First-principles data

crystal, symmetry, functional, remark, result
MnNiO2, C2/m, DFT-PBEsol, -, M_tot 0.00 μB per formula unit
Tl2Ni2VS4, C222, DFT-PBEsol, the magnetic order is undecided, net moment 0.73 μB/formula unit
BeMn3S4, Cm, HSEsol, -, total magnetic moment 0.00 μB/formula unit
BaPrAlO4, Fmm2, DFT-HSE06, another spin order may be lower, total spin moment per formula unit 2.00 μB
CeCuSi2, Cmcm, DFT-r2SCAN, -, magnetic moment 0.00 μB per formula unit
Na3Cu2O4, P21/c, DFT-r2SCAN, -, net magnetic moment 0.00 μB per formula unit
Ba2ScInTe5, Cmc21, r²SCAN+rVV10, -, net moment 0.00 μB/formula unit
KAlSiO4, I-4, DFT-r2SCAN, -, total magnetic moment per formula unit 0.00 μB